Computed values

Calculations on Ta2Ru [I4/mmm] (no spin) with r2SCAN yield a formation energy per atom of -0.34 eV/atom.

Calculations on Fe2SeS [P4mm] with r²SCAN+rVV10 yield a Fe–S nearest-neighbor distance of 2.29 Å and a Fe–Se nearest-neighbor distance of 2.42 Å.